Calculated properties

zinc-blende HgTe, temperature: 300 by Boltzmann equation in r2SCAN+rVV10 -> r2SCAN BTE mode-averaged phonon linewidth normalized by frequency at room temperature 10.52 %